{"formula": "ZnHgSe2", "sg": "P-4m2", "xc": "r2SCAN meta-GGA", "unit-cell volume [Å³]": 103.9, "number of atoms in the cell": 4}
{"formula": "Na2O", "sg": "Fm-3m", "xc": "DFT (PBE)", "unit-cell volume (12 atoms) [Å³]": 177.4}
{"formula": "γ-lanthanum", "xc": "SCAN", "unit-cell volume [Å³]": 75.69, "number of atoms in the cell": 2}
{"formula": "YInS2", "sg": "R-3m, No. 166", "xc": "r2SCAN+rVV10", "unit-cell volume (hexagonal axes, 12 atoms) [Å³]": 303.6}
{"formula": "VAu", "sg": "P21/m", "xc": "PET-OMat-S (machine-learned potential)", "unit-cell volume [Å³]": 63.23, "number of formula units Z": 2}
{"formula": "Mg2(CO3)I2", "sg": "P321, No. 150", "xc": "r2SCAN meta-GGA", "unit-cell volume (8 atoms) [Å³]": 169.7}
{"formula": "MgPt5Ag2", "sg": "I4/mmm, No. 139", "xc": "EAM (force field)", "unit-cell volume (Z = 2) [Å³]": 247.4}
{"formula": "Co3RuPd4Si4", "sg": "I-42m, No. 121", "xc": "PET-OMat-S (machine-learned potential)", "unit-cell volume [Å³]": 320.7, "number of atoms in the cell": 24, "volume per atom [Å³]": 13.36}
{"formula": "Ti2Co4CuRh", "sg": "P4/mmm, No. 123", "xc": "DFT (PBEsol)", "unit-cell volume [Å³]": 186.5, "number of formula units Z": 2, "volume per atom [Å³]": 11.66}
{"formula": "CaYRhPt", "sg": "P4mm", "xc": "r2SCAN meta-GGA", "unit-cell volume (4 atoms) [Å³]": 82.04}
{"formula": "TlPbF3", "sg": "Pnma, No. 62", "xc": "r2SCAN+rVV10", "unit-cell volume (Z = 4) [Å³]": 369.2}
{"formula": "SrNiH6", "sg": "R-3m, No. 166", "xc": "MACE-MPA-0 (machine-learned potential)", "unit-cell volume (hexagonal axes) [Å³]": 229.6, "number of formula units Z": 3}
{"formula": "Cu2SnO5", "sg": "P2, No. 3", "xc": "r2SCAN+rVV10", "unit-cell volume (80 atoms) [Å³]": 844.0, "volume per atom [Å³]": 10.55}
{"formula": "V8Mo", "sg": "I4/mmm, No. 139", "xc": "MACE-MPA-0 (machine-learned potential)", "unit-cell volume (Z = 2) [Å³]": 244.6}
{"formula": "BaLaAlO4", "sg": "I4mm, No. 107", "xc": "DFT (PBE)", "unit-cell volume [Å³]": 195.1, "number of formula units Z": 2}
{"formula": "Lu6TaO12", "sg": "R-3", "xc": "DFT (PBEsol)", "unit-cell volume (hexagonal axes) [Å³]": 721.4, "number of atoms in the cell": 57}
{"formula": "Ti4CN3", "sg": "Cmmm, No. 65", "xc": "HSE06 hybrid DFT", "unit-cell volume (16 atoms) [Å³]": 151.4}
{"formula": "Ni3SnPbS2", "sg": "R-3m", "xc": "r2SCAN meta-GGA", "unit-cell volume (hexagonal axes, 21 atoms) [Å³]": 357.4}
{"formula": "Ta8MoGa2Sn", "sg": "P4_2/mmc, No. 131", "xc": "r2SCAN meta-GGA", "unit-cell volume (24 atoms) [Å³]": 418.3, "volume per atom [Å³]": 17.43}
{"formula": "Y2NiPtSi4", "sg": "Amm2, No. 38", "xc": "r2SCAN meta-GGA", "unit-cell volume (16 atoms) [Å³]": 273.4}
{"formula": "AcHICl", "sg": "R3m", "xc": "r2SCAN+rVV10", "unit-cell volume (hexagonal axes) [Å³]": 341.4, "number of formula units Z": 3, "volume per atom [Å³]": 28.45}
{"formula": "Cu5CoAl4", "sg": "P4/mmm, No. 123", "xc": "PET-OMat-S (machine-learned potential)", "unit-cell volume [Å³]": 127.8, "number of atoms in the cell": 10}
{"formula": "PdMg2Zn", "sg": "P4/mmm", "xc": "revPBE", "unit-cell volume (4 atoms) [Å³]": 69.12}
{"formula": "Ba2PdO3", "sg": "Immm, No. 71", "xc": "r2SCAN+rVV10", "unit-cell volume [Å³]": 207.5, "number of formula units Z": 2, "volume per atom [Å³]": 17.29}
{"formula": "Pt3Ga", "sg": "I4/mcm", "xc": "DFT (PBEsol)", "unit-cell volume [Å³]": 235.9, "number of atoms in the cell": 16, "volume per atom [Å³]": 14.74}
{"formula": "Y2SiPoO4", "sg": "Pbcm, No. 57", "xc": "r2SCAN meta-GGA", "unit-cell volume [Å³]": 481.9, "number of atoms in the cell": 32}
{"formula": "TaPd6Sb", "sg": "P4/mmm", "xc": "r2SCAN+SOC", "unit-cell volume (8 atoms) [Å³]": 126.1}
{"formula": "TaMoS4", "sg": "P-6m2, No. 187", "xc": "PBE+D3(BJ)", "unit-cell volume (6 atoms) [Å³]": 108.2, "volume per atom [Å³]": 18.03}
{"formula": "Cs2GeTe3", "sg": "C2/m, No. 12", "xc": "r2SCAN+rVV10", "unit-cell volume [Å³]": 1056, "number of formula units Z": 4, "volume per atom [Å³]": 44.01}
{"formula": "K15Ga7Al8O28(NH2)F3", "sg": "P1", "xc": "HSE06 hybrid DFT", "unit-cell volume [Å³]": 960.0, "number of formula units Z": 1, "volume per atom [Å³]": 15.00}
{"formula": "spinel CdCr2Se4", "sg": "Fd-3m", "xc": "revPBE", "unit-cell volume (56 atoms) [Å³]": 1315, "volume per atom [Å³]": 23.48}
{"formula": "HgZn3S3Se", "sg": "P3m1, No. 156", "xc": "MACE-MPA-0 (machine-learned potential)", "unit-cell volume [Å³]": 181.4, "number of formula units Z": 1}